First-principles data

At the HSE level, SeSn3Te2 [P-3m1] shows a volume of the conventional unit cell of 182.3 Å³ and a number of formula units Z of 1.
According to PBE+U, BaCa4O15V5 [P1] has a volume of the conventional unit cell of 298.5 Å³ and a number of formula units Z of 1.
According to DFT-LDA, AlN3Sc2 [I4/mmm] has a volume of the conventional unit cell of 121.1 Å³ and a number of formula units Z of 2.
At the MACE-MPA-0 (machine-learned potential) level, O4TaTi [P-4m2] shows a volume of the conventional unit cell of 63.23 Å³ and a number of formula units Z of 1.
According to PET-MAD-S 1.6+D3(BJ) (machine-learned potential), ordered Sr2Mg0.5Zn0.5N2 [Cmmm] has a volume of the conventional unit cell (20 atoms) of 386.0 Å³.
According to PET-MAD-S 1.6+D3(BJ) (machine-learned potential), ordered W0.25Mo0.75S0.25Se1.75 [Cm] has a volume of the conventional unit cell of 488.4 Å³ and a number of atoms in the cell of 24.
At the r²SCAN level, Ag2YZn2 [I4/mmm] shows a volume of the conventional unit cell (10 atoms) of 191.9 Å³ and a volume per atom of 19.19 Å³.
At the PET-OMAD-S (machine-learned potential) level, CuPt2 [Pnma] shows a volume of the conventional unit cell of 167.6 Å³ and a number of atoms in the cell of 12.
At the r²SCAN level, MgBe3V8O24 [P1] shows a volume of the conventional unit cell of 806.8 Å³, a number of atoms in the cell of 36 and a volume per atom of 22.41 Å³.
According to DFT-LDA, CsKPRb [P63mc] has a volume of the conventional unit cell of 290.6 Å³ and a number of atoms in the cell of 8.
According to PET-OMAD-S (machine-learned potential), B4TiW3 [Pmm2] has a volume of the conventional unit cell of 81.54 Å³ and a number of formula units Z of 1.
According to HSE, Ta7CrAu4 [I4mm] has a volume of the conventional unit cell of 411.9 Å³ and a number of atoms in the cell of 24.
At the HSE level, PSnSr [P21/m] shows a volume of the conventional unit cell of 168.6 Å³ and a number of formula units Z of 2.
According to r2SCAN+rVV10, CrGe2VZr2 [Immm] (remark: doubtful: the cells may be in different spin or electronic states, so their differences needn't come from the stated change) has a volume of the conventional unit cell (Z = 2) of 204.3 Å³.
At the r²SCAN level, CHf2N4 [P-3m1] shows a volume of the conventional unit cell of 86.03 Å³ and a number of formula units Z of 1.
According to r²SCAN, chalcopyrite-type zinc germanium phosphide has a volume of the conventional unit cell (Z = 4) of 318.2 Å³ and a volume per atom of 19.89 Å³.
According to r2SCAN+U, NaV2O5 [Pmmn] has a volume of the conventional unit cell of 194.7 Å³ and a number of atoms in the cell of 16.
At the r²SCAN level, CHf3In [Pm-3m] shows a volume of the conventional unit cell of 91.10 Å³, a number of formula units Z of 1 and a volume per atom of 18.22 Å³.
According to OFR2, AuGaScTi [P4mm] has a volume of the conventional unit cell (Z = 1) of 68.50 Å³.
According to SevenNet-l3i5 (machine-learned potential), μ-Co7Mo6 has a volume of the conventional unit cell (hexagonal axes, Z = 3) of 498.3 Å³.
At the PBE+U level, CuO5V2 [Cmcm] shows a volume of the conventional unit cell (Z = 4) of 430.7 Å³.
According to r²SCAN, Pd3Cu2 [R-3m] has a volume of the conventional unit cell (hexagonal axes, 15 atoms) of 205.4 Å³.
At the r2SCAN+U level, NaO6TiV2 [C2/m] shows a volume of the conventional unit cell of 450.4 Å³ and a number of atoms in the cell of 40.
At the HSE12s level, BiGd2O2 [I4/mmm] shows a volume of the conventional unit cell of 209.2 Å³, a number of formula units Z of 2 and a volume per atom of 20.92 Å³.